We ran r²SCAN+U on MgVF4 [Cmmm] and found that its unit cell volume is 140.2 Å³, its number of atoms in the cell is 12 and its volume per atom is 11.68 Å³.

We ran r2SCAN on K3AlH6 [P21/c, no. 14] and found that its unit cell volume is 303.2 Å³ and its number of formula units Z is 2.

When ZrSi2-type HfSi2 is calculated with rev-vdW-DF2, the unit cell volume (Z = 4) is 195.2 Å³.

When Al5GaP5As [P1, no. 1] is calculated with r2SCAN, the unit cell volume is 250.5 Å³ and the number of formula units Z is 1.